Within MACE-MPA-0+D3(BJ) (machine-learned potential), Ag3TaSb2O9 (P-3m1) is found to have a Voigt–Reuss–Hill shear modulus of 84.81 GPa, a Hill Young's modulus E$_H$ of 217.9 GPa, an elastic stiffness constant C$_{11}$ of 278.5 GPa, an elastic stiffness constant C$_{12}$ of 109.3 GPa, an elastic stiffness constant C$_{13}$ of 122.2 GPa and an elastic stiffness constant C$_{33}$ of 256.2 GPa.
Within PET-OMat-S (machine-learned potential), NiMnY$_2$O$_6$ (P$\bar{6}$m2) (m/n superlattice, m = 1, n = 1) is found to have a Voigt–Reuss–Hill shear modulus of 64.58 GPa, a Hill Young's modulus E$_H$ of 168.7 GPa, a maximum phonon frequency at Γ (simulation cell) of 716.9 cm-1, a Voigt-Reuss-Hill Poisson ratio ν$_{VRH}$ of 0.306, a longitudinal acoustic velocity (polycrystalline average) of 6.753 km s⁻¹ and a S-wave velocity of the polycrystalline material of 3.569 km s⁻¹.
Ru$_2$TaTi (P4/mmm) was studied in MACE-MPA-0 (machine-learned potential), where its Voigt–Reuss–Hill shear modulus equals 58.75 GPa, its Hill Young's modulus E$_H$ equals 162.1 GPa, its elastic stiffness constant C$_{11}$ equals 324.4 GPa, its elastic stiffness constant C$_{12}$ equals 159.6 GPa, its elastic stiffness constant C$_{13}$ equals 203.1 GPa and its elastic stiffness constant C$_{33}$ equals 249.2 GPa.
Sn$_2$Mo (P6$_2$22) (with the lattice vectors of MoPb$_2$) was studied in DFT-LDA, where its Voigt–Reuss–Hill shear modulus equals 48.97 GPa, its Hill Young's modulus E$_H$ equals 121.0 GPa, its elastic stiffness constant C$_{11}$ equals 118.7 GPa, its elastic stiffness constant C$_{12}$ equals 33.53 GPa, its elastic stiffness constant C$_{13}$ equals 54.85 GPa and its elastic stiffness constant C$_{33}$ equals 189.3 GPa.
NiMoWTi (F$\bar{4}$3m) was studied in EAM (force field), where its Voigt–Reuss–Hill shear modulus equals 74.91 GPa, its Hill Young's modulus E$_H$ equals 198.6 GPa, its elastic stiffness constant C$_{11}$ equals 255.9 GPa, its elastic stiffness constant C$_{12}$ equals 156.8 GPa, its elastic stiffness constant C$_{44}$ equals 98.86 GPa and its Voigt-Reuss-Hill Poisson ratio ν$_{VRH}$ equals 0.326.
Al$_2$Li$_3$ (R$\bar{3}$m) was studied in PET-OMAD-S (machine-learned potential), where its Voigt–Reuss–Hill shear modulus equals 31.79 GPa, its Hill Young's modulus E$_H$ equals 74.41 GPa, its elastic stiffness constant C$_{11}$ equals 103.6 GPa, its elastic stiffness constant C$_{12}$ equals 17.60 GPa, its elastic stiffness constant C$_{13}$ equals 4.19 GPa and its elastic stiffness constant C$_{33}$ equals 83.57 GPa.
Within PET-OMAD-S (machine-learned potential), C15 W$_2$Zr is found to have a Voigt–Reuss–Hill shear modulus of 72.58 GPa, a Hill Young's modulus E$_H$ of 195.1 GPa, an elastic stiffness constant C$_{11}$ of 292.1 GPa, an elastic stiffness constant C$_{12}$ of 167.2 GPa, an elastic stiffness constant C$_{44}$ of 80.25 GPa and a Voigt-Reuss-Hill Poisson ratio ν$_{VRH}$ of 0.344.
rock-salt ZnO (Fm-3m) was studied in DFT (PBEsol), where its Voigt–Reuss–Hill shear modulus equals 69.44 GPa, its Hill Young's modulus E$_H$ equals 185.5 GPa, its elastic stiffness constant C$_{11}$ equals 257.5 GPa, its elastic stiffness constant C$_{12}$ equals 153.3 GPa, its elastic stiffness constant C$_{44}$ equals 84.16 GPa and its maximum phonon frequency at Γ (simulation cell) equals 454.6 cm-1. In the lab, ZnO (P63mc) shows a shear modulus of 47 GPa and a Young's modulus of 122 GPa (single crystal).
Within DFT (PBEsol), 2H-SiC ((10$\bar{1}$0) in-plane biaxial strain of -1%) is found to have a Voigt–Reuss–Hill shear modulus of 187.6 GPa, a Hill Young's modulus E$_H$ of 445.1 GPa, a strain energy per atom of 3.749 meV atom⁻¹, a mean biaxial stress (tension positive) of -5.713 GPa and a Voigt-Reuss-Hill Poisson ratio ν$_{VRH}$ of 0.186. Measurements on unstrained SiC (4H, P63mc) find a Poisson's ratio of 0.14 (single crystal, 298 K). Measurements on unstrained SiC (phase not stated) find a shear modulus of 179 GPa (ceramic, armour-grade tile, density 3.152 g/cm3, ultrasonic) and a Young's modulus of 450 GPa (bulk form).
Au$_4$Sc (I4/m) was studied in PET-OMAD-S (machine-learned potential), where its Voigt–Reuss–Hill shear modulus equals 46.16 GPa, its Hill Young's modulus E$_H$ equals 124.9 GPa, its elastic stiffness constant C$_{11}$ equals 184.7 GPa, its elastic stiffness constant C$_{12}$ equals 116.7 GPa, its elastic stiffness constant C$_{13}$ equals 122.2 GPa and its elastic stiffness constant C$_{33}$ equals 185.3 GPa.
Within MACE-MPA-0 (machine-learned potential), CuRuWTi (P4mm) is found to have a Voigt–Reuss–Hill shear modulus of 69.06 GPa, a Hill Young's modulus E$_H$ of 186.2 GPa, an elastic stiffness constant C$_{11}$ of 279.6 GPa, an elastic stiffness constant C$_{12}$ of 212.9 GPa, an elastic stiffness constant C$_{13}$ of 157.4 GPa and an elastic stiffness constant C$_{33}$ of 246.0 GPa.
ordered In$_{0.25}$Ga$_{0.75}$P (P$\bar{4}$m2) was studied in DFT (PBEsol), where its Voigt–Reuss–Hill shear modulus equals 46.17 GPa, its Hill Young's modulus E$_H$ equals 116.1 GPa, its elastic stiffness constant C$_{11}$ equals 149.5 GPa, its elastic stiffness constant C$_{12}$ equals 29.83 GPa and its elastic stiffness constant C$_{13}$ equals 58.56 GPa.